DFT results

- YCr2C2 [Fddd, No. 70]: r2SCAN total magnetic moment 0.00 μB/formula unit
- Mn3VO6 [P1, No. 1]: r²SCAN+U total magnetic moment 4.0 μB/formula unit
- NiPtCu2 [C2/m, No. 12]: r²SCAN+rVV10 total magnetic moment 0.42 μB/formula unit
- chalcopyrite BeSnAs2 [I-42d]: r²SCANh total magnetic moment 0.00 μB/formula unit
- Ru3Co2Ni [P-3m1, No. 164]: PW91 (remark: another spin order may be lower) total magnetic moment 3.27 μB/formula unit
- Mg3NF3 [Pm-3m, No. 221]: r²SCAN+rVV10 total magnetic moment 0.00 μB/formula unit
- BiAsO4 [P21/m, No. 11]: r2SCAN total magnetic moment 0.00 μB/formula unit
- Li4CrS2Br3 [P-3m1, No. 164]: r2SCAN total magnetic moment 3.0 μB/formula unit